Simulation summary

Task: estimate the r2SCAN+rVV10 result for amorphous Si₃₀.₂Al₄.₅O₆₁.₃N₃.₉ (remark: a learned potential made the glass).
Answer: mass per unit volume 2.41 g/cm^3

Task: estimate the r2SCAN+rVV10 result for amorphous Si89Al11 oxynitride with 82% N (remark: a learned potential made the glass).
Answer: density (d) 3.015 g/cm^3, tensile modulus 231.997 GPa, avg. CN of cations 4.063, mean nearest-neighbour bond distance 1.746 Å and formation energy -1.396 eV atom⁻¹